Calculated properties

1. tetragonal B1 In1 Li2 Te4 (I-4, #82): r²SCAN magnetic moment per atom 0.00 μB/atom
2. trigonal Hf3 Mg2 (P-3m1, #164), face: (0 0 1): a learned potential, on slabs that it relaxed and DFT didn't average surface energy of the equilibrium crystal shape from slabs relaxed with a machine-learned potential rather than DFT 1.30 J/m2, Wulff area fraction of the main facet family from slabs relaxed with a machine-learning potential but not with DFT 34 %, flatness of the equilibrium crystal shape from slabs relaxed with a machine-learning potential rather than DFT 1.49, elongation of the Wulff construction from slabs optimized with a machine learning interatomic potential but not with DFT 1, sphericity Ψ of the Wulff construction from slabs optimized with a machine-learned interatomic potential and not with DFT 0.91, area fraction of {001} facets in the Wulff shape (MLIP-relaxed slabs, no DFT relaxation) 34 %
3. LiNi2Sn (Fm-3m): r²SCAN+rVV10 ΔHf -0.23 eV atom⁻¹
4. Ca3SiN3 (R-3): r²SCAN calculated band gap 0.71 eV
5. monoclinic S4 Sn1 Zr1 (P2/m, #10), free-standing 2D crystal, 2 layers: PET-OMat-S+D3(BJ) (machine-learned potential) cleaving energy 0.38 J/m2
6. orthorhombic Fe1 Li3 Ni5 O9 (Imm2, #44): r²SCAN+U, harmonic lowest q = 0 optical phonon wavenumber at the r2SCAN+U level (negative for an unstable mode) 139 cm⁻¹, r2SCAN+U wavenumber of the highest optical mode at Γ excluding the non-analytical term 591 cm⁻¹, lowest phonon frequency at cell-doubling wave vectors (r2SCAN+U, negative if imaginary) 83 cm⁻¹, lowest phonon frequency ω_min in r2SCAN+U (negative if imaginary, otherwise set to 0) 0 cm⁻¹, phonon ω_max (r2SCAN+U) 593 cm⁻¹, centroid of the r2SCAN+U phonon DOS 333 cm⁻¹
7. rhombohedral Ca1 Ge1 N2 (R-3m, #166): r²SCAN magnetic moment per atom 0.00 μB/atom
8. trigonal Al1 N2 W1 (P3m1, #156): vdW-DF-cx atomic volume 11.1 Å^3/atom
9. rhombohedral ordered CdS0.5Te0.5 (R3m, #160): PET-OMAD-S (machine-learned potential) bulk modulus B0 47 GPa
10. triclinic F2 H1 I1 Si1 (P-1, #2): r²SCAN+D4 magnetic moment per atom 0.00 μB/atom
11. cubic Ti3Sb: GGA-PBE lowest ω_opt(Γ) (< 0 if imaginary) 93.19 cm⁻¹
12. trigonal C8 Mo1 Nb8 (P-31m, #162), wavelength: 633, thickness: 10: GGA-PBEsol spectrally averaged (400–700 nm) volume-normalised absorption of a small nanosphere in water 16.9 μm² per μm³, spectrally averaged (700–1350 nm) volume-normalised absorption of a small nanosphere in water 4.1 μm² per μm³, average interband ε2 from 800 to 2500 nm 55.0